Computed values

With r2SCAN+U+rVV10, we obtain for HTT La2NiO4 a total spin moment of 0.00 μB per formula unit.
Calculations on Fe7C3 in Pnma with DFT-r2SCAN yield a total spin moment of 14.97 μB per formula unit.